1. CrLaO4 in I4_1/amd: r2SCAN+U vibrational entropy (50 K) 10.2 J/(mol K), vibrational entropy (100 K) 38.4 J/(mol K), vibrational entropy (200 K) 91.8 J/(mol K), vibrational entropy (298 K) 133.8 J/(mol K), vibrational entropy (600 K) 222.6 J/(mol K), vibrational entropy (1000 K) 295.2 J/(mol K)
2. GaPtPdLi in I-4m2: DFT (r2SCAN) energy above hull 0.0 meV/atom, cohesive energy 4.31 eV/atom, states at Fermi level 0.19 per eV per atom, unenhanced Sommerfeld coefficient 1.80 mJ/(mol K²), density 11.6 g/cm³, formation energy with spin-orbit coupling -0.741 eV/atom
3. Cu3AgNi in R3m: PBEsol+DMFT electronic heat capacity coefficient γ 9.710 mJ/(mol K²)
4. Ir2NiFe in C2/m: DFT (r2SCAN) energy above hull 40 meV/atom, cohesive energy 5.97 eV/atom, states at Fermi level 0.93 per eV per atom, unenhanced Sommerfeld coefficient 8.72 mJ/(mol K²), density 15.94 g/cm³, formation energy with spin-orbit coupling -0.089 eV/atom
5. Ca2Pd3P in R-3m: DFT (r2SCAN) energy above hull 114 meV/atom, cohesive energy 4.12 eV/atom, states at Fermi level 0.44 per eV per atom, unenhanced Sommerfeld coefficient 6.24 mJ/(mol K²), density 6.64 g/cm³
6. PdMg2Si in P6_3/mmc: DFT (r2SCAN) energy above hull 39 meV/atom, cohesive energy 3.49 eV/atom, states at Fermi level 0.29 per eV per atom, unenhanced Sommerfeld coefficient 2.72 mJ/(mol K²), density 4.44 g/cm³
7. AlFe2W in P4/mmm, (110)-oriented surface, slab thickness = 4.0 Å: PBEsol+DMFT electronic heat capacity coefficient γ 32.100 mJ/(mol K²)
8. LiNaS in P4/nmm: DFT (r2SCAN) isochoric heat capacity (50 K) 12.0 J/(mol K), isochoric heat capacity (100 K) 34.8 J/(mol K), isochoric heat capacity (200 K) 57.6 J/(mol K), isochoric heat capacity (298 K) 66.0 J/(mol K), isochoric heat capacity (600 K) 72.3 J/(mol K), isochoric heat capacity (1000 K) 73.8 J/(mol K)